Simulation summary

Pd₅AuP in P4/mmm, No. 123 was studied in r2SCAN, where its average partial charge on palladium by Bader partitioning equals 0.01 e, its average partial charge on gold by Bader partitioning equals -0.19 e and its average partial charge on phosphorus by Bader partitioning equals 0.14 e.
GeSc₂Te₄ in I4̄m2, No. 119 was studied in r2SCAN, where its density ρ equals 5.472 g/cc, its mean nearest-neighbor separation equals 2.906 Å, its unit-cell edge length a equals 5.907 Å, its unit-cell edge length c equals 11.71 Å and its average of the 6 shortest interatomic distances from the Sc site equals 2.935 Å.
Within r²SCAN+rVV10 with HSE06 band edges, Li₂AgSb(110) with a PtSn(101̄0) overlayer (remark: this method failed a lab check: a barrier's change between two metals on one substrate) is found to have an n-type Schottky barrier of 0.969 eV and a p-type Schottky barrier of -0.304 eV.
FeGeOTe in P2₁2₁2₁, No. 19 was studied in r2SCAN, where its Fe 3d orbital occupancy per atom equals 6.3, its occupied Fe 3d band center relative to the valence band maximum equals -3.27 eV, its Ge 4s orbital occupancy per atom equals 1.7, its occupied Ge 4s band center relative to the valence band maximum equals -7.11 eV, its Ge 4p orbital occupancy per atom equals 1.7 and its occupied Ge 4p band center relative to the valence band maximum equals -4.16 eV.
Within r²SCAN+U, ordered K₁.₈₇₅Na₀.₁₂₅NiO₂ in P4/mmm, No. 123 is found to have a density ρ of 2.87 g/cc and an energy above the convex hull of competing phases of 11 meV atom⁻¹.
Interstitial N in orthorhombic beryllium silicon nitride was studied in DD-RSH-CAM, where its ε(0/-) − Ev equals 4.06 eV, its Ec − ε(0/-) equals 3.44 eV, its ε(-/3-) − Ev equals 6.10 eV and its Ec − ε(-/3-) equals 1.41 eV.
Within r²SCAN+rVV10, K₂Pd₃Te₄ in Fmmm, No. 69 is found to have an average atomic basin volume of potassium from Bader analysis of 23.0 Å³, an average atomic basin volume of palladium from Bader analysis of 23.0 Å³ and an average atomic basin volume of tellurium from Bader analysis of 36.8 Å³.
Within r²SCAN + spin-orbit coupling, AgCuAl2Se4 in I-42m (remark: The undoped crystal's own electrons and holes change the coefficient by 10 μV/K or more up to 10¹⁸ per cm³ at 900 K, and the second set's often at heavier doping and lower temperature too. Those values hang on the gap, and on giving electrons and holes the same relaxation time. r2SCAN usually makes a gap too narrow. HSE06 gives these bands a gap of 1.68 eV) is found to have an intrinsic a-axis thermopower at 600 K of -701 μV K⁻¹, an intrinsic a-axis thermopower at 900 K of -475 μV K⁻¹, an undoped thermopower at 600 K with ∇T along c of -616 μV K⁻¹ and an undoped thermopower at 900 K with ∇T along c of -457 μV K⁻¹.